At the PBE level, Cu5Sn [R32, rhombohedral] shows a total magnetic moment per formula unit of 0.00 μB.